First-principles data

[rev-vdW-DF2] PdNb₂S₄Se₂ in C2/m, No. 12: unit cell volume (Z = 2) = 363.5 Å³
[DFT-LDA] AgNi in Pm-3m, No. 221: unit cell volume (Z = 1) = 26.02 Å³
[DFT (PBE)] RuNiAgAl in F-43m, No. 216: volume of the conventional unit cell = 225.7 Å³, number of atoms in the cell = 16
[r2SCAN+SOC] rock salt indium monotelluride: unit cell volume (Z = 4) = 242.1 Å³